DFT results

Compound & Space group & Functional & Remark & Result \\
\hline
trigonal rubidium zinc lutetium bromide RbZnLuBr$_6$ & P312 & r2SCAN+D3(BJ)+SOC & - & unit cell volume (9 atoms) 311.1 Å³ \\
monoclinic BrCl$_5$Pt$_3$ & C2 & rev-vdW-DF2 & - & cell volume V 427.0 Å³; number of formula units Z 2 \\
TiGeO4 & Cmmm & DFT (PBEsol) & - & unit cell volume 119.1 Å³; number of atoms in the cell 12 \\
rhombohedral rubidium cerium selenide RbCeSe$_2$ & R-3m & r2SCAN meta-GGA & - & conventional cell volume (hexagonal axes) 401.9 Å³; number of atoms in the cell 12; volume per atom 33.49 Å³ \\
rhombohedral manganese tungsten oxide Mn$_3$WO$_6$ & R-3 & DFT (PBEsol) & not the ground state & unit cell volume (hexagonal axes, 60 atoms) 699.0 Å³; volume per atom 11.65 Å³ \\
trigonal C$_4$SiTa$_2$W & P3m1 & PET-MAD-S 1.6 (machine-learned potential) & - & cell volume V (Z = 1) 102.4 Å³ \\
tetragonal IOPr & P4/nmm & r2SCAN+D4 & - & conventional cell volume 158.2 Å³; number of atoms in the cell 6 \\
Ac2GeMoO8 & I-4 & r2SCAN meta-GGA & - & cell volume V 352.8 Å³; number of formula units Z 2 \\
tetragonal CuGaGe$_2$P$_4$ & P-42m & r2SCAN+rVV10 & - & unit cell volume (Z = 1) 153.4 Å³ \\
cubic molybdenum platinum silicide MoPtSi & F-43m & DFT (PBEsol) & - & unit-cell volume 202.1 Å³; number of atoms in the cell 12; volume per atom 16.84 Å³ \\
NaNiMnO4 & P21/m & r2SCAN meta-GGA & - & volume of the conventional unit cell 156.1 Å³; number of atoms in the cell 14 \\
monoclinic Na$_3$O$_{24}$Rh$_5$Sm$_5$Ta$_3$ & P2$_1$/m & r2SCAN meta-GGA & - & unit-cell volume (Z = 2) 944.0 Å³ \\
cubic O$_8$Te$_3$Zr & Ia-3 & B3LYP & - & conventional cell volume 1586 Å³; number of atoms in the cell 96 \\
hexagonal Be$_8$Si$_4$Te$_3$Ti$_9$ & P-62m & r2SCAN meta-GGA & - & volume of the unit cell (24 atoms) 346.3 Å³ \\
orthorhombic tin telluride SnTe & Cmcm & r2SCAN+rVV10 & - & cell volume V (Z = 4) 253.4 Å³ \\
hcp Co & - & PET-OMat-S (machine-learned potential) & - & cell volume V 21.58 Å³; number of atoms in the cell 2 \\
hexagonal Y-Cu-Zn compound YCu$_2$Zn$_3$ & P6/mmm & HSE06 hybrid DFT & - & unit-cell volume (Z = 1) 97.36 Å³ \\
cubic lead sulfide PbS$_2$ & Fm-3m & DFT (PBEsol) & - & volume of the unit cell (Z = 4) 293.8 Å³ \\
tetragonal Fe-Pt-Ni compound Fe$_2$Pt$_3$Ni$_3$ & P4mm & MACE-MPA-0 (machine-learned potential) & - & conventional cell volume (Z = 1) 105.8 Å³ \\
cubic Y-La-Ir-Zn compound YLaIrZn & F-43m & r2SCAN-L & - & volume of the unit cell (Z = 4) 365.2 Å³ \\
cubic sodium lithium sulfide NaLiS & F-43m & DFT-LDA & - & unit cell volume (12 atoms) 225.5 Å³; volume per atom 18.79 Å³ \\
hexagonal vanadium indium tin carbide V$_4$InSnC$_2$ & P-6m2 & HSE06 hybrid DFT & - & cell volume V (Z = 1) 104.2 Å³; volume per atom 13.03 Å³ \\
cubic lithium arsenide Li$_3$As & Fm-3m & DFT (PBEsol) & - & unit cell volume (Z = 4) 228.8 Å³ \\
gamma-InSe & - & DFT-LDA & - & unit cell volume (hexagonal axes) 338.5 Å³; number of atoms in the cell 12 \\